Calculated properties

Calculations on monoclinic SnSi2 in C2/m, monoclinic with PBE yield a volume of the conventional unit cell of 601.5 Å³ and a number of formula units Z of 8.
With PBEsol, we obtain for Ba3GeSe4 in Pm-3m a volume of the conventional unit cell (8 atoms) of 263.1 Å³.
Calculations on cubic MnIn12 in Im-3, cubic with HSE06 (remark: doubtful) yield a cell volume (26 atoms) of 667.5 Å³ and a volume per atom of 25.67 Å³.
With r2SCAN, we obtain for SmTaO4 in C2/c a volume of the unit cell (Z = 4) of 308.6 Å³ and a volume per atom of 12.86 Å³.
With rev-vdW-DF2, we obtain for monoclinic erbium trichloride in C2/m, monoclinic a volume of the unit cell (Z = 4) of 468.8 Å³ and a volume per atom of 29.30 Å³.
Calculations on tetragonal ScInO3 in I4/mcm, tetragonal with LDA yield a cell volume V (Z = 4) of 245.9 Å³.
Calculations on rhombohedral NaYIn2Br6 in R3, rhombohedral with HISS yield a volume of the unit cell (hexagonal axes) of 1053 Å³ and a number of atoms in the cell of 30.
Calculations on orthorhombic Sc2AlN3 in Immm, orthorhombic with r2SCAN yield a unit cell volume of 125.7 Å³ and a number of formula units Z of 2.
Calculations on RuRh in P-6m2 with SCAN yield a cell volume V (2 atoms) of 27.11 Å³.
With r2SCAN, we obtain for trigonal ordered W0.25Mo0.75N in P-3m1, trigonal a cell volume (8 atoms) of 80.47 Å³.
With r2SCAN, we obtain for tetragonal BaPd2InSn in P4/nmm, tetragonal a unit cell volume (Z = 2) of 246.2 Å³.
Calculations on ZrHfO4 in I-4m2 with PBE yield a cell volume (12 atoms) of 172.4 Å³ and a volume per atom of 14.37 Å³.
With r2SCAN, we obtain for UNiSi2 in Cmcm a unit cell volume of 262.4 Å³ and a number of atoms in the cell of 16.
Calculations on triclinic Ba4La3F17 in P1, triclinic with r2SCAN yield a unit cell volume (48 atoms) of 785.3 Å³.
With PBE+U, we obtain for scheelite-type calcium wolframate a unit cell volume (Z = 4) of 324.2 Å³ and a volume per atom of 13.51 Å³.
Calculations on tetragonal Sr10Ca2Al14O32Te in I-4, tetragonal with r2SCAN yield a volume of the unit cell of 1861 Å³, a number of formula units Z of 2 and a volume per atom of 15.77 Å³.